Computed values

potassium lithium lead fluoride (KLiPbF$_4$) in P2$_1$/m, #11 was studied in r²SCAN, where its electron density-of-states effective mass equals 3.2 m_0, its 300 K effective density of conduction-band states N$_C$ equals 1.4e+20 per cm³, its E$_{CB2}$ − E$_{CB1}$ equals 0.10 eV, its effective hole mass equals 8.7 m_0, its density of states effective mass of holes equals 16 m_0 and its effective DOS N$_v$ (T = 300 K) equals 1.7e+21 per cm³.

Within r²SCAN, calcium tungsten oxide (CaWO$_4$) in P2/c, #13 is found to have an electron density-of-states effective mass of 6.6 m_0, a 300 K effective density of conduction-band states N$_C$ of 4.3e+20 per cm³, an E$_{CB2}$ − E$_{CB1}$ of 0.30 eV, an effective hole mass of 4.0 m_0, a density of states effective mass of holes of 4.5 m_0 and an effective DOS N$_v$ (T = 300 K) of 2.4e+20 per cm³.

copper gold fluoride (CuAuF$_6$) in R$\bar{3}$, #148 was studied in r²SCAN, where its electron density-of-states effective mass equals 3.7 m_0, its 300 K effective density of conduction-band states N$_C$ equals 1.8e+20 per cm³, its E(next same-spin CB) − E(lowest CB) equals 0.57 eV, its ΔE from CBM to opposite-spin CBM equals 0.56 eV, its effective hole mass equals 0.60 m_0 and its density of states effective mass of holes equals 1.7 m_0.

intermetallic CsKCa$_2$Bi$_2$ in P4mm, #99 was studied in r2SCAN+rVV10, where its electron density-of-states effective mass equals 0.20 m_0, its 300 K effective density of conduction-band states N$_C$ equals 2.3e+18 per cm³, its E$_{CB2}$ − E$_{CB1}$ equals 0.84 eV, its effective hole mass equals 3.2 m_0, its density of states effective mass of holes equals 11 m_0 and its effective DOS N$_v$ (T = 300 K) equals 9.4e+20 per cm³.